Computed values

At the MS1 level, ZrSb2 (space group P4/nmm, No. 129) shows a unit cell volume (Z = 2) of 145.1 Å³.
At the GGA-PBEsol level, BaSrTi2O6 (space group P4/mmm, No. 123) shows a unit cell volume of 121.5 Å³ and a number of atoms in the cell of 10.
At the r²SCAN level, HfTiNbSn (space group P4mm, No. 99) shows a unit cell volume of 78.03 Å³ and a number of formula units Z of 1.
According to r²SCAN, Rh3Pt5Zn4 (space group P4/mmm, No. 123) has a unit cell volume of 169.7 Å³, a number of atoms in the cell of 12 and a volume per atom of 14.14 Å³.